{"compound": "ScAsTe", "space_group": "P4/nmm, no. 129", "method": "r2SCAN+rVV10", "cell volume per atom [Å^3/atom]": 22.0}